DFT results

formula  symmetry  method  result
tetragonal double perovskite Sr2ZnWO6  -  MACE-MPA-0 (machine-learned potential)  cell volume (20 atoms) 261.5 Å³
In8NAs7  R3  PET-OMat-S (machine-learned potential)  cell volume (hexagonal axes) 1206 Å³; number of atoms in the cell 48